First-principles data

With r²SCAN, we obtain for tetragonal Au2OSc4 (space group I4/mmm) (remark: metallic, and in good metals electrons carry most of the heat) a K/μ of 4.80, a speed of sound (longitudinal) of 4.32 km s⁻¹, a speed of sound (transverse waves) of 1.74 km s⁻¹, a mean sound velocity v_m of 1.97 km s⁻¹, a Debye temperature T_D of 222 K and a minimum phonon thermal conductivity of 0.62 W/(m·K).
Calculations on the (100) tetragonal CdLiPS4 surface (space group I-4) with r²SCAN yield a surface ionisation energy of 6.6 eV.